Computed values

[revPBE0] LaVS₄ [No. 88]: cell volume = 574.9 Å³, number of formula units Z = 4
[r²SCAN] HfAuAl [F-43m]: cell volume = 242.7 Å³, number of formula units Z = 4
[PBE+D3(BJ)] InGaBi2 [P-4m2]: cell volume = 139.9 Å³, number of formula units Z = 1, volume per atom = 34.98 Å³
[HSEsol] L12 UAl₃: cell volume = 77.44 Å³, number of atoms in the cell = 4, volume per atom = 19.36 Å³
[r²SCAN] CrFe₂AlGe₂ [No. 65]: cell volume = 181.7 Å³, number of atoms in the cell = 12
[r²SCAN] Hf4In2BO [P-3m1]: cell volume = 143.4 Å³, number of formula units Z = 1
[AM05] hexagonal WN [No. 187]: cell volume (Z = 1) = 20.17 Å³, volume per atom = 10.09 Å³
[PBE] InYAl2N4 [Pmm2]: cell volume (Z = 1) = 104.1 Å³
[SevenNet-l3i5 (machine-learned potential)] YAlPb [No. 63] (remark: doubtful: it relaxed to a cell whose proportions differ from the given one's by over 8%): cell volume (Z = 4) = 309.0 Å³
[r²SCAN+rVV10] MgHgGe₂As₄ [No. 82]: cell volume (16 atoms) = 394.7 Å³
[LDA] In₃As₂Sb [No. 119]: cell volume = 349.4 Å³, number of atoms in the cell = 12, volume per atom = 29.11 Å³
[mBEEF] BaCdSn [P63/mmc]: cell volume (6 atoms) = 208.4 Å³
[PBEsol] Zn3In2O6 [R3m]: cell volume (hexagonal axes, Z = 3) = 419.2 Å³, volume per atom = 12.70 Å³
[LDA+U] Y2VAsO8 [I-4m2]: cell volume (24 atoms) = 305.0 Å³
[SevenNet-l3i5 (machine-learned potential)] CuGeNO [Pmc21]: cell volume = 110.5 Å³, number of formula units Z = 2
[PBEsol] spinel CdRh₂O₄: cell volume = 674.1 Å³, number of atoms in the cell = 56
[LDA] LuCo2 [Fd-3m]: cell volume = 316.6 Å³, number of formula units Z = 8
[PBEsol] orthorhombic PtSi [No. 62]: cell volume = 119.1 Å³, number of formula units Z = 4
[r²SCAN] La₂ScZrN₄ [No. 10]: cell volume = 117.1 Å³, number of atoms in the cell = 8, volume per atom = 14.64 Å³
[PBEsol] Au3PTe4 [I-42m]: cell volume (Z = 2) = 464.3 Å³
[HSE06] WAl [P63/mmc]: cell volume (4 atoms) = 61.42 Å³, volume per atom = 15.35 Å³
[PBE] BAlPSb [P3m1]: cell volume (Z = 1) = 79.14 Å³
[r²SCAN+rVV10] C₁₄H₁₂O₄S₈ [No. 2]: cell volume (Z = 2) = 904.4 Å³, volume per atom = 11.90 Å³
[r²SCAN] Li₂Ni₃SiO₆ [No. 12]: cell volume = 202.8 Å³, number of atoms in the cell = 24
[r²SCAN] Y₂Ni₃CuAs₄ [No. 115]: cell volume = 161.7 Å³, number of atoms in the cell = 10
[r²SCAN] Zn₂WO₅ [No. 18]: cell volume (32 atoms) = 378.6 Å³
[r²SCAN] HfZr₃Ga₂ [No. 42]: cell volume = 483.6 Å³, number of atoms in the cell = 24, volume per atom = 20.15 Å³
[revPBE] ZnAl₂Se₄ [No. 227]: cell volume (Z = 8) = 1247 Å³, volume per atom = 22.26 Å³
[r²SCAN] TlNpO₃ [No. 221]: cell volume = 79.95 Å³, number of atoms in the cell = 5, volume per atom = 15.99 Å³
[revPBE+D3(BJ)] CaCuP [No. 194]: cell volume (6 atoms) = 104.7 Å³, volume per atom = 17.45 Å³
[r²SCAN] ThIrSb [No. 189]: cell volume = 209.2 Å³, number of formula units Z = 3, volume per atom = 23.24 Å³
[r²SCAN] Zr₅WZn₂ [No. 139]: cell volume = 312.4 Å³, number of formula units Z = 2